Computed values

Ba3 Se5 V1 [Pnma, #62]
functional: r²SCAN+rVV10
maximum local magnetic moment: 0.95 Bohr magnetons
saturation magnetic polarisation J$_s$: 0.00 T
ferromagnetic stabilization energy relative to the lowest competing magnetic order: -3 meV per magnetic atom

Ba3 Fe1 Mo1 O7 [I4mm, #107]
functional: r²SCAN+U
maximum local magnetic moment: 3.84 Bohr magnetons
saturation magnetic polarisation J$_s$: 0.00 T
ferromagnetic stabilization energy relative to the lowest competing magnetic order: -158 meV per magnetic atom

Bi1 La1 O5 Ru1 [Pnma, #62]
functional: r²SCAN+rVV10
maximum local magnetic moment: 0.94 Bohr magnetons
saturation magnetic polarisation J$_s$: 0.00 T
ferromagnetic stabilization energy relative to the lowest competing magnetic order: -54 meV per magnetic atom

Co1 Si1 Zn2 [P1, #1]
functional: r2SCAN
remark: the magnetic order is undecided
maximum local magnetic moment: 0.60 Bohr magnetons
saturation magnetic polarisation J$_s$: 0.02 T
abs((N_↑ − N_↓)/(N_↑ + N_↓)) at E$_F$: 5 %
ferromagnetic stabilization energy relative to the lowest competing magnetic order: 0.0 meV per magnetic atom

Fe5Ir [Cmmm]
functional: r2SCAN
maximum local magnetic moment: 2.92 Bohr magnetons
saturation magnetic polarisation J$_s$: 2.30 T
abs((N_↑ − N_↓)/(N_↑ + N_↓)) at E$_F$: 44 %
ferromagnetic stabilization energy relative to the lowest competing magnetic order: 153 meV per magnetic atom

Ni3 S4 Tl1 [Fmm2, #42]
functional: r2SCAN
remark: the magnetic order is undecided
maximum local magnetic moment: 0.26 Bohr magnetons
saturation magnetic polarisation J$_s$: 0.06 T
abs((N_↑ − N_↓)/(N_↑ + N_↓)) at E$_F$: 97 %
ferromagnetic stabilization energy relative to the lowest competing magnetic order: 0.2 meV per magnetic atom

Fe6 Ga1 Ge3 Ir2 [I$\bar{4}$m2, #119]
functional: r2SCAN
maximum local magnetic moment: 2.88 Bohr magnetons
saturation magnetic polarisation J$_s$: 0.00 T
abs((N_↑ − N_↓)/(N_↑ + N_↓)) at E$_F$: 0.00 %
ferromagnetic stabilization energy relative to the lowest competing magnetic order: -9.3 meV per magnetic atom

F6 Hg2 Mn1 [C2/c, #15]
functional: r²SCAN+U+rVV10
maximum local magnetic moment: 4.20 Bohr magnetons
saturation magnetic polarisation J$_s$: 0.00 T
ferromagnetic stabilization energy relative to the lowest competing magnetic order: -3 meV per magnetic atom

B4 Co4 Cu1 Fe1 Ni2 [Pm, #6]
functional: r2SCAN
maximum local magnetic moment: 2.52 Bohr magnetons
saturation magnetic polarisation J$_s$: 0.00 T
abs((N_↑ − N_↓)/(N_↑ + N_↓)) at E$_F$: 0.00 %
ferromagnetic stabilization energy relative to the lowest competing magnetic order: -16 meV per magnetic atom

Co2 Mn1 O4 [P4$_1$22, #91]
functional: r²SCAN+U
maximum local magnetic moment: 2.63 Bohr magnetons
saturation magnetic polarisation J$_s$: 0.48 T
ferromagnetic stabilization energy relative to the lowest competing magnetic order: -35 meV per magnetic atom
observed: Co2 Mn1 O4 (spinel, Fd-3m): saturation moment per atom 0.014 μB (0 K, approximate)

Co3 Cu6 Ni1 [R3m, #160]
functional: r2SCAN
remark: the magnetic order is undecided
maximum local magnetic moment: 1.99 Bohr magnetons
ferromagnetic stabilization energy relative to the lowest competing magnetic order: -2 meV per magnetic atom

Al1 Sb1 Ti6 [Pm$\bar{3}$, #200]
functional: r2SCAN
maximum local magnetic moment: 0.79 Bohr magnetons
saturation magnetic polarisation J$_s$: 0.58 T
abs((N_↑ − N_↓)/(N_↑ + N_↓)) at E$_F$: 0.00 %
ferromagnetic stabilization energy relative to the lowest competing magnetic order: 7 meV per magnetic atom

MnSn(OH)6 [R-3]
functional: r²SCAN+rVV10
maximum local magnetic moment: 4.25 Bohr magnetons
saturation magnetic polarisation J$_s$: 0.00 T
ferromagnetic stabilization energy relative to the lowest competing magnetic order: -3 meV per magnetic atom

Co2 Mn3 [R$\bar{3}$m, #166]
functional: r2SCAN
maximum local magnetic moment: 3.41 Bohr magnetons
saturation magnetic polarisation J$_s$: 0.00 T
abs((N_↑ − N_↓)/(N_↑ + N_↓)) at E$_F$: 0.00 %
ferromagnetic stabilization energy relative to the lowest competing magnetic order: -64 meV per magnetic atom

Cd1 Ce2 Sb4 [P$\bar{4}$m2, #115]
functional: r²SCAN+rVV10
maximum local magnetic moment: 0.93 Bohr magnetons
saturation magnetic polarisation J$_s$: 0.00 T
abs((N_↑ − N_↓)/(N_↑ + N_↓)) at E$_F$: 0.00 %
ferromagnetic stabilization energy relative to the lowest competing magnetic order: -7 meV per magnetic atom

Al2 Cr1 Mn5 Si10 [P2, #3]
functional: r2SCAN
maximum local magnetic moment: 1.63 Bohr magnetons
saturation magnetic polarisation J$_s$: 0.00 T
abs((N_↑ − N_↓)/(N_↑ + N_↓)) at E$_F$: 0.00 %